According to r2SCAN+rVV10, C₂₀H₁₄CuN₁₀O₁₄S₄ (P1̄) has a B/G of 2.16, a longitudinal speed of sound of 3.45 km s⁻¹, a shear wave velocity of 1.85 km s⁻¹, an average elastic wave velocity v_m of 2.06 km s⁻¹, a Debye characteristic temperature of 274 K and a κ_min of 0.79 W/(m·K). According to r2SCAN meta-GGA, MoCo₂Zn (P4/mmm) (remark: metallic, and in good metals electrons carry most of the heat) has a B/G of 2.05, a longitudinal speed of sound of 5.51 km s⁻¹, a shear wave velocity of 3.00 km s⁻¹, an average elastic wave velocity v_m of 3.34 km s⁻¹, a Debye characteristic temperature of 427 K and a κ_min of 1.2 W/(m·K).